- BaPtSn [P-6m2]: PET-MAD-S 1.6 (machine-learned potential) unit cell volume (Z = 1) 90.61 Å³
- Rb<sub>2</sub>PbTh<sub>2</sub>Te<sub>6</sub> [C2/m, #12]: r2SCAN+rVV10 volume of the conventional unit cell (Z = 2) 932.1 Å³
- SnBr<sub>2</sub> [C2/c, #15]: r2SCAN cell volume (12 atoms) 507.0 Å³
- Ti4AgGa3 [P4/mmm]: MACE-MPA-0 (machine-learned potential) cell volume (Z = 1) 128.7 Å³
- NiIrSi [Pnma]: r2SCAN unit cell volume (12 atoms) 146.4 Å³
- MgZnO<sub>2</sub> [I-42d, #122]: r2SCAN volume of the unit cell 189.0 Å³, number of formula units Z 4
- ScPtAuAl [F-43m, #216]: MACE-MPA-0 (machine-learned potential) unit cell volume 272.3 Å³, number of atoms in the cell 16
- Sc3AlC4 [Cm]: r2SCAN cell volume V (Z = 4) 411.2 Å³
- In<sub>4</sub>NPAs<sub>2</sub> [Cm, #8]: PBE cell volume V 398.0 Å³, number of atoms in the cell 16, volume per atom 24.88 Å³
- V<sub>19</sub>Te<sub>16</sub> [Pm, #6]: r2SCAN+rVV10 unit cell volume 772.1 Å³, number of formula units Z 1, volume per atom 22.06 Å³
- CsCl-type MgY: LDA volume of the conventional unit cell (Z = 1) 50.76 Å³
- Pt<sub>2</sub>GeSi [P2<sub>1</sub>, #4]: PET-MAD-S 1.6 (machine-learned potential) (remark: doubtful) volume of the conventional unit cell (8 atoms) 125.5 Å³
- Cs<sub>2</sub>KAsF<sub>6</sub> [Fm-3m, #225]: HSE06 cell volume (Z = 4) 807.1 Å³
- InGa<sub>2</sub>Al<sub>2</sub>Sb<sub>5</sub> [Imm2, #44]: LDA unit cell volume 579.5 Å³, number of formula units Z 2
- Mg<sub>3</sub>VO<sub>4</sub> [R-3m, #166]: r2SCAN cell volume (hexagonal axes, Z = 3) 225.8 Å³, volume per atom 9.410 Å³
- Eu<sub>3</sub>TiPt<sub>4</sub> [P4/mmm, #123]: PET-OMat-S (machine-learned potential) cell volume V (8 atoms) 169.4 Å³
- CuCo<sub>4</sub>AlSe<sub>8</sub> [F-43m, #216]: PET-OMat-S (machine-learned potential) cell volume 1041 Å³, number of atoms in the cell 56
- K(NH3)2I [C2/c]: r2SCAN+rVV10 volume of the unit cell 561.6 Å³, number of formula units Z 4, volume per atom 14.04 Å³
- Ba<sub>3</sub>Cr<sub>2</sub>O<sub>8</sub> [C2/c, #15]: r2SCAN+U unit cell volume 815.9 Å³, number of formula units Z 4
- CaGa<sub>2</sub> [P6<sub>3</sub>/mmc, #194]: PBEsol volume of the unit cell 122.4 Å³, number of atoms in the cell 6
- Tl<sub>2</sub>Te [C2/c, #15]: LAK unit cell volume (132 atoms) 5254 Å³
- NaTiSi<sub>2</sub>O<sub>6</sub> [C2/c, #15]: r2SCAN unit cell volume (40 atoms) 438.4 Å³
- Cu2BeGeTe4 [I-4]: r2SCAN+rVV10 conventional cell volume 403.7 Å³, number of formula units Z 2, volume per atom 25.23 Å³
- BaWO4 [P4/nbm]: PBEsol volume of the unit cell 196.7 Å³, number of atoms in the cell 12, volume per atom 16.39 Å³
- NiAs [Cmc2<sub>1</sub>, #36]: revPBE (remark: doubtful) volume of the unit cell 358.8 Å³, number of atoms in the cell 24
- Cd<sub>3</sub>ZnTe<sub>2</sub>Se<sub>2</sub> [Amm2, #38]: r2SCAN conventional cell volume 484.9 Å³, number of formula units Z 2
- Pb<sub>5</sub>HgSSe<sub>5</sub> [R3, #146]: r2SCAN conventional cell volume (hexagonal axes, Z = 3) 1240 Å³
- Hf2AuAl [I4/mmm]: PBEsol cell volume (Z = 2) 146.0 Å³, volume per atom 18.25 Å³
- CaRh<sub>4</sub>Si<sub>6</sub> [P-6m2, #187]: r2SCAN volume of the unit cell (Z = 1) 162.9 Å³
- Ge<sub>5</sub>SnS<sub>4</sub>Se<sub>2</sub> [P-3m1, #164]: HISS unit cell volume 258.8 Å³, number of atoms in the cell 12, volume per atom 21.57 Å³
- SbSeBr [P321, #150]: r2SCAN+D4 volume of the unit cell 1337 Å³, number of atoms in the cell 42
- In2Ga2PAs3 [Pmm2]: r2SCAN unit-cell volume 198.7 Å³, number of formula units Z 1